- tetragonal FePt6Zn (space group P4/mmm): r²SCAN L* value 86, colour parameter a* 0.00, yellowness (b*) 2, CIELAB chroma C* 2
- rhombohedral MgMnAu4Al2 (space group R-3m): r²SCAN n(Mn 3d) per atom summed over filled states 5.5, Mn 3d-band center vs. EF (occupied states) -3.39 eV, n(Au 5d) per atom summed over filled states 9.7, Au 5d-band center vs. EF (occupied states) -5.54 eV, n(Al 3p) per atom summed over filled states 2.8, Al 3p-band center vs. EF (occupied states) -4.17 eV
- rutile SnO2, Ta_{Sn} center: HSE06 (remark: shallow levels aren't counted) only stable charge state 1 e
- trigonal CsK2I3 (space group P-3m1): PBEsol minimum optical phonon frequency ω_min at the Γ point (imaginary modes negative) 37.63 cm⁻¹, average high-frequency dielectric constant 2.943, orientationally averaged refractive index in the long-wavelength limit 1.716, ne − no 0.009
- V3Ru4Ga (space group Pmmm): r²SCAN density of electronic states at εF 0.82 per eV per atom
- monoclinic Zn2Ti3O8 (111) surface (space group C2/m), outermost layer O, subsurface O and Ti, from the bulk band edges: HSE06 conduction band minimum below the vacuum level 4.2 eV
- GaB2NP2 (space group P3m1): AM05 harmonic mean of the directional hole effective masses 0.367 mₑ
- ZrSnTe (space group P4/nmm): r²SCAN + SOC (remark: The undoped crystal's own electrons and holes change the coefficient by 10 μV/K or more up to 10²⁰ per cm³ at 300 K, up to 10²¹ at 600 K and up to 10²¹ at 900 K, and the second set's often at heavier doping and lower temperature too. Those values hang on the overlap, and on giving electrons and holes the same relaxation time. r2SCAN can close a real gap. HSE06 gives these bands no gap) intrinsic a-axis thermopower at 300 K 9 μV/K, intrinsic a-axis thermopower at 600 K 19 μV/K, intrinsic a-axis thermopower at 900 K 26 μV/K, intrinsic Scc(300 K) -38 μV/K, intrinsic Scc(600 K) -27 μV/K, intrinsic Scc(900 K) -18 μV/K
- trigonal Ti2MoSe2Te4 (space group P3m1), in the unit cell of W2MoSe2Te4: HSE06 calculated E_gap 0.0 eV
- tetragonal TiFeNi14 (space group P4/mmm): r²SCAN + SOC spin-only magnetisation 0.75 T
- tetragonal Sr2Sc2Bi2P (space group I4/mmm): r²SCAN+rVV10 N(EF) with SOC 0.70 per eV per atom
- orthorhombic CdBrCl (space group Pnma): r²SCAN+rVV10 net spin moment 0.0 μB/atom